- crystalline ZrAlN₂ deposited on a-HfO₂, with 2 interfacial O atoms per nm²: r2SCAN with HSE06 band edges (remark: a learned potential made the glass; doubtful) EF − Ev at the interface 4.506 eV
- Ga/F-terminated diamond (001) Schottky junction: r2SCAN with HSE06 band edges (remark: this method failed its lab check) EF − Ev at the interface 3.89 eV
- Hf₃Cr deposited on a-HfSiO₄: r2SCAN with HSE06 band edges (remark: a learned potential made the glass; doubtful) EF − Ev at the interface 4.76 eV
- AgNi deposited on a-HfO₂: r2SCAN with HSE06 band edges (remark: a learned potential made the glass; doubtful) EF − Ev at the interface 3.789 eV
- Rh₃Ru deposited on a-ZrO₂: r2SCAN with HSE06 band edges (remark: a learned potential made the glass; doubtful) EF − Ev at the interface 3.265 eV
- HfW on amorphous Al2O3: r2SCAN with HSE06 band edges (remark: a learned potential made the glass; doubtful) EF − Ev at the interface 4.58 eV
- largely disordered BeW on amorphous HfO2: r2SCAN with HSE06 band edges (remark: a learned potential made the glass; doubtful) EF − Ev at the interface 4.094 eV
- 4H-SiC covered by a-Zr₀.₇Si₀.₃O₂: r2SCAN with hybrid band edges (remark: a learned potential made the glass) hole barrier from the semiconductor into the insulator 2.203 eV